DFT results

1. monoclinic LaTaO4: r²SCAN isochoric heat capacity (50 K) 22.8 J/(mol K), isochoric heat capacity (100 K) 54.0 J/(mol K), isochoric heat capacity (200 K) 96.0 J/(mol K), isochoric heat capacity (298 K) 117.6 J/(mol K), isochoric heat capacity (600 K) 139.8 J/(mol K), isochoric heat capacity (1000 K) 145.8 J/(mol K)
2. Y2Ni2In (Cmmm): r²SCAN isochoric heat capacity (50 K) 47.5 J/(mol K), isochoric heat capacity (100 K) 92.5 J/(mol K), isochoric heat capacity (200 K) 115.0 J/(mol K), isochoric heat capacity (298 K) 120.5 J/(mol K), isochoric heat capacity (600 K) 123.5 J/(mol K), isochoric heat capacity (1000 K) 124.5 J/(mol K)
3. calcium titanium oxide (Ca4Ti4O11) (P1): r²SCAN+U isochoric heat capacity (50 K) 42 J/(mol K), isochoric heat capacity (100 K) 148 J/(mol K), isochoric heat capacity (200 K) 302 J/(mol K), isochoric heat capacity (298 K) 374 J/(mol K), isochoric heat capacity (600 K) 445 J/(mol K), isochoric heat capacity (1000 K) 464 J/(mol K)
4. Ca2Ge7O16 (P-4b2): r²SCAN isochoric heat capacity (50 K) 52 J/(mol K), isochoric heat capacity (100 K) 165 J/(mol K), isochoric heat capacity (200 K) 338 J/(mol K), isochoric heat capacity (298 K) 440 J/(mol K), isochoric heat capacity (600 K) 562 J/(mol K), isochoric heat capacity (1000 K) 600 J/(mol K)
5. lanthanum tungsten oxide (La2WO6) (P212121): r²SCAN isochoric heat capacity (50 K) 37.8 J/(mol K), isochoric heat capacity (100 K) 84.6 J/(mol K), isochoric heat capacity (200 K) 145.8 J/(mol K), isochoric heat capacity (298 K) 177.3 J/(mol K), isochoric heat capacity (600 K) 209.7 J/(mol K), isochoric heat capacity (1000 K) 218.7 J/(mol K)
6. calcium ruthenium hydride (Ca2RuH6) (Fm-3m): r²SCAN isochoric heat capacity (50 K) 16.2 J/(mol K), isochoric heat capacity (100 K) 46.8 J/(mol K), isochoric heat capacity (200 K) 81.0 J/(mol K), isochoric heat capacity (298 K) 108.9 J/(mol K), isochoric heat capacity (600 K) 163.8 J/(mol K), isochoric heat capacity (1000 K) 195.3 J/(mol K)
7. Ba5Sb2O2 (P4/mmm): r²SCAN+rVV10 isochoric heat capacity (50 K) 117.9 J/(mol K), isochoric heat capacity (100 K) 173.7 J/(mol K), isochoric heat capacity (200 K) 207.0 J/(mol K), isochoric heat capacity (298 K) 216.0 J/(mol K), isochoric heat capacity (600 K) 222.3 J/(mol K), isochoric heat capacity (1000 K) 224.1 J/(mol K)
8. CsIO3 (Pmn21): r²SCAN isochoric heat capacity (50 K) 45.0 J/(mol K), isochoric heat capacity (100 K) 69.5 J/(mol K), isochoric heat capacity (200 K) 91.0 J/(mol K), isochoric heat capacity (298 K) 102.5 J/(mol K), isochoric heat capacity (600 K) 117.0 J/(mol K), isochoric heat capacity (1000 K) 121.5 J/(mol K)
9. hafnium zirconium selenide (HfZr2Se6) (P-3m1): r²SCAN+rVV10 isochoric heat capacity (50 K) 74.7 J/(mol K), isochoric heat capacity (100 K) 155.7 J/(mol K), isochoric heat capacity (200 K) 203.4 J/(mol K), isochoric heat capacity (298 K) 214.2 J/(mol K), isochoric heat capacity (600 K) 222.3 J/(mol K), isochoric heat capacity (1000 K) 223.2 J/(mol K)
10. Sm2MnGa6 (Fm-3m): r²SCAN isochoric heat capacity (50 K) 73.8 J/(mol K), isochoric heat capacity (100 K) 155.7 J/(mol K), isochoric heat capacity (200 K) 202.5 J/(mol K), isochoric heat capacity (298 K) 214.2 J/(mol K), isochoric heat capacity (600 K) 222.3 J/(mol K), isochoric heat capacity (1000 K) 223.2 J/(mol K)
11. Cs3SbS3 (P213): r²SCAN+rVV10 isochoric heat capacity (50 K) 95.2 J/(mol K), isochoric heat capacity (100 K) 133.7 J/(mol K), isochoric heat capacity (200 K) 159.6 J/(mol K), isochoric heat capacity (298 K) 167.3 J/(mol K), isochoric heat capacity (600 K) 172.9 J/(mol K), isochoric heat capacity (1000 K) 173.6 J/(mol K)
12. magnesium platinum scandium oxide (MgPtSc2O6) (R-3): r²SCAN isochoric heat capacity (50 K) 16 J/(mol K), isochoric heat capacity (100 K) 60 J/(mol K), isochoric heat capacity (200 K) 140 J/(mol K), isochoric heat capacity (298 K) 185 J/(mol K), isochoric heat capacity (600 K) 230 J/(mol K), isochoric heat capacity (1000 K) 242 J/(mol K)